{"formula": "KRh3Te3", "sg": "Immm", "xc": "r2SCAN+rVV10", "calculated density [g/cc]": 6.78, "energy above the lowest-energy combination of other phases [meV per atom]": 113, "E_coh per atom [eV atom⁻¹]": 4.14, "electronic DOS g(EF) [per eV per atom]": 0.49}
{"formula": "CsCoS2", "sg": "Cmcm", "xc": "r2SCAN", "calculated density [g/cc]": 4.01, "energy above the lowest-energy combination of other phases [meV per atom]": 72, "E_coh per atom [eV atom⁻¹]": 3.62}
{"formula": "As2SeS2", "sg": "P21/c", "xc": "r2SCAN+rVV10", "calculated density [g/cc]": 4.00, "E_coh per atom [eV atom⁻¹]": 3.17}
{"formula": "Li6RbTe", "sg": "P4/mmm", "xc": "PBEsol", "calculated density [g/cc]": 1.82, "electronic DOS g(EF) [per eV per atom]": 0.46}